First-principles data

r2SCAN+rVV10 gives C15H8O4 (space group P-1) an E_hull of 247 meV per atom, a cohesion energy of 5.62 eV atom⁻¹ and a crystal density of 1.62 g cm⁻³.
DFT-r2SCAN gives Cu3Er2CsSe5 (space group Cmcm) (remark: 4f levels left out) an E_hull of 6 meV per atom and a crystal density of 6.80 g cm⁻³.
DFT-HSE06 predicts that W3GeSi5 (space group Fmm2) has an average DOS within approximately ±0.4 eV of the Fermi level of 0.076 states/eV per atom.
DFT-r2SCAN gives Fe10MnCu7O24 (13-1) (space group C2/m) (remark: may be polar) a surface energy of 1.31 J m⁻².
DFT-HSE06 gives Mg2Cd3S4Se (space group Imm2) a theoretical direct gap Eg,dir of 2.653 eV.
DFT-r2SCAN gives the (010) surface of Cs3AlO3 (space group P21/c) (ending in Cs over Cs and O) a surface energy of 0.16 J m⁻².
DFT-r2SCAN gives La6CoRuSn2 (space group I4/mmm) a crystal density of 6.67 g cm⁻³.
Boltzmann equation in r2SCAN gives Ga2AuIr8Ta9Ge7 (space group I-4m2) (temperature: 300) an average κL (r2SCAN, 300 K) of 23.0 W m-1 K-1 and an average phonon linewidth-to-frequency ratio at 300 K from the Boltzmann transport equation with r2SCAN of 0.24 %.